Computed values

Q: What does r²SCAN+rVV10 give for PtTiF7 (P1)?
A: The magnetic moment is 0.00 μB/formula unit.

Q: What does r2SCAN meta-GGA give for monoclinic MnRu$_{3}$Si$_{4}$ (P2$_{1}$) (remark: the magnetic order is undecided)?
A: The magnetic moment is 2.99 μB/formula unit.

Q: What does r2SCAN meta-GGA give for cubic ErBe$_{13}$ (Fm-3c) (remark: 4f moments left out)?
A: The magnetic moment is 0.00 μB/formula unit.

Q: What does r²SCAN+U give for monoclinic MnTa$_{2}$O$_{5}$F$_{2}$ (C2/c)?
A: The magnetic moment is 0.00 μB/formula unit.